Computed values

r2SCAN+rVV10 gives orthorhombic EuCuGa2 (#63) a modulus of rigidity of 32 GPa and a modulus of elasticity of 83 GPa.

r2SCAN+rVV10 gives amorphous In6Se67S27 (remark: a learned potential made the glass; this method failed its lab check; its conductivities tend to be low) a κ_AF at 100 K of 0.122 W/mK, a κ_AF at 150 K of 0.127 W/mK, a κ_AF at 200 K of 0.129 W/mK, a κ_AF at 250 K of 0.130 W/mK, a κ_AF at 400 K of 0.131 W/mK and a κ_AF at 500 K of 0.131 W/mK.

r2SCAN+SOC predicts that K(NH3)2Cl (C2/c) has a SOC-corrected r2SCAN band gap of 5.15 eV.

r2SCAN+SOC gives CB electrons in cubic cadmium hexafluorozirconate (CdZrF6) (#225) a thermopower S with 1e+18 carriers/cm³ at 600 K of -538 μV K⁻¹, a thermopower S with 1e+19 carriers/cm³ at 600 K of -341 μV K⁻¹, a thermopower S with 1e+20 carriers/cm³ at 600 K of -159 μV K⁻¹ and a thermopower S with 1e+21 carriers/cm³ at 600 K of -42 μV K⁻¹.

r2SCAN+U+rVV10 predicts that triclinic CsMnGe2Br8 (#2) has a Curie transition temperature of 22 K, a T_MF of 50 K, a θ_CW of 50 K, a magnon band width of 13 meV, a spin-wave stiffness of 19 meV Å² and an exchange stiffness parameter of 0.08 pJ/m.

r2SCAN+U gives tetragonal Sr3Fe2RuO9 (#123) a logarithmic volume derivative of the magnetic moment of 0.20 and a bulk modulus B of 160 GPa.

OFR2 gives orthorhombic lithium rhodate(IV) (Li2RhO3) (#71) a DOS within ~0.2 eV of E_F of 0.501 states/eV per atom.

r2SCAN+rVV10 gives Os(0001) on CaWO4(112) (scheelite structure) (remark: this method failed a lab check: a work of adhesion's change between two substrates) a work of separation (WoS) of 0.900 J m⁻², a min(W_sep, 2γ_metal) of 0.905 J m⁻² and a contact angle of 139 °.

r2SCAN predicts that YAuGa3 (I-4m2) has an ε_2^inter(0.5 eV) of 15, an ε_2^inter(0.75 eV) of 45, an ε_2^inter(1 eV) of 36, an ε_2^inter(1.25 eV) of 39, an ε_2^inter(1.5 eV) of 33 and an ε_2^inter(2 eV) of 22.

r2SCAN+SOC gives hole carriers in rhombohedral CaBi2HfO6 (#146) (remark: The holes are so heavy that they may hop rather than move in bands, which the calculation assumes) a thermopower S with 1e+18 carriers/cm³ at 900 K of 863 μV K⁻¹, a thermopower S with 1e+19 carriers/cm³ at 900 K of 664 μV K⁻¹, a thermopower S with 1e+20 carriers/cm³ at 900 K of 466 μV K⁻¹ and a thermopower S with 1e+21 carriers/cm³ at 900 K of 268 μV K⁻¹.

r2SCANh gives tetragonal TlAgSe (#129) a calculated minimum vertical band gap of 1.486 eV.

HSE06 predicts that tetragonal Mg2AgAlSe4 (#121) has a lowest zone-centre optic mode frequency (negative when imaginary) of 49.62 cm-1.

HSE06+SOC gives hole carriers in monoclinic PdV2O6 (#15) a thermopower S with 1e+18 carriers/cm³ at 600 K of 697 μV K⁻¹, a thermopower S with 1e+19 carriers/cm³ at 600 K of 498 μV K⁻¹, a thermopower S with 1e+20 carriers/cm³ at 600 K of 303 μV K⁻¹ and a thermopower S with 1e+21 carriers/cm³ at 600 K of 124 μV K⁻¹.

HSE06 predicts that the arsenic-silicon pair (As_Ga–Si_Ga) in gallium arsenide (GaAs) has a (3+/2+) thermodynamic transition level above the valence band edge of 0.16 eV, a (3+/2+) thermodynamic transition level below the conduction band edge of 1.19 eV, a (2+/+) thermodynamic transition level above the valence band edge of 0.51 eV and a (2+/+) thermodynamic transition level below the conduction band edge of 0.84 eV.

r2SCAN predicts that rhombohedral Hg3Be2S5 (#160) (uniaxial strain ∥ [0001]: -2%) has a strain averaged over the two transverse directions of 0.842 %.

r2SCAN with HSE06 band edges gives nickel at the gallium position (Ni_Ga) in tetragonal AgGaSiS4 (#82) (at the chemical potential limit most favorable to the defect) (remark: further charges may be stable) a formation energy (charge -3, Fermi level at VBM) of 9.40 eV.

r2SCAN+rVV10 with HSE06 band edges predicts that potassium at the barium position (K_Ba) in orthorhombic Ba3SnTeS4 (#63) (8f (0, 0.35, 0.02), growth conditions giving the lowest defect formation energy) (remark: further charges may be stable) has a defect formation energy E^f for a mid-gap Fermi level of -0.06 eV.

r2SCAN with HSE06 band edges gives the W/β-Ga2O3(100) contact (remark: this method failed its lab check) a barrier height Φ_Bp of 3.19 eV.

r2SCAN predicts that monoclinic Mg2O(SO4) (#12) has a B_0 of 65 GPa.

optPBE-vdW gives rhombohedral Zn2Si33C35 (#146) (distant pair) (remark: doubtful: it includes the strain energy of another functional's geometry) a pair binding energy (negative = bound) of -0.255 eV.

r2SCAN gives Ti3O (P-31c) a F_vib(50 K) of 55 meV atom⁻¹, a F_vib(100 K) of 54 meV atom⁻¹, a F_vib(200 K) of 45 meV atom⁻¹, a F_vib(298 K) of 28 meV atom⁻¹, a F_vib(600 K) of -63 meV atom⁻¹ and a F_vib(1000 K) of -241 meV atom⁻¹.

r2SCAN predicts that HfNb2N (P4/nmm) (remark: without LO-TO splitting) has a highest phonon wavenumber at q = 0 (without LO–TO splitting) of 548 cm-1.

r2SCAN+rVV10 with HSE06 band edges gives WSi2N4 on CdPSe3 an electron barrier from CdPSe3 into WSi2N4 of 0.879 eV.

r2SCAN predicts that CaHf(BO3)2 (R-3) has an atomic volume of 11.2 Å³/atom.

r2SCAN gives triclinic SnTa2MoTeSe2S3 (#2) a modulus of rigidity of 41 GPa and a modulus of elasticity of 100 GPa.

HSE06 gives cubic K4AgZn3F12 (#229) a largest unsigned sphere-projected magnetic moment among silver sites of 0.62 Bohr magnetons.

r2SCAN+rVV10 predicts that trigonal Na3AmSb2 (#164) has a mean Bader basin volume V_Bader of Na of 10.2 Å3, a mean Bader basin volume V_Bader of Am of 26.4 Å3 and a mean Bader basin volume V_Bader of Sb of 52.9 Å3.

HISS predicts that tetragonal YGeS(100) (#139) (t_film = 7.5 Å) (remark: doubtful) has a WF of 4.81 eV.

G0W0 with the Wannier-Mott model (from r2SCAN) predicts that 2H-SiC (P63mc) (remark: with the binding by the Wannier-Mott model) has a lowest direct exciton energy (G0W0+BSE) of 5.35 eV.

r2SCAN+SOC predicts that CB electrons in monoclinic (NH4)2SrFe(CN)6·2H2O (#15) (remark: The electrons are so heavy that they may hop rather than move in bands, which the calculation assumes) has a thermopower S with 1e+18 carriers/cm³ at 900 K of -796 μV K⁻¹, a thermopower S with 1e+19 carriers/cm³ at 900 K of -597 μV K⁻¹, a thermopower S with 1e+20 carriers/cm³ at 900 K of -399 μV K⁻¹ and a thermopower S with 1e+21 carriers/cm³ at 900 K of -202 μV K⁻¹.

r2SCAN0 gives orthorhombic AlSnF5 (#19) a calculated bandgap of 7.03 eV.

r2SCAN shifted to the HSE06 gap predicts that orthorhombic Na2YReN4 (#24) has a refractive index extrapolated to infinite wavelength of 2.39, an electronic dielectric constant of 5.71, a refractive index at 589 nm of 2.56, a Δn (long-wavelength limit) of 0.159, a birefringence at a wavelength of 589 nm of 0.199 and a direct absorption onset at α = 1 μm⁻¹ of 2.57 eV.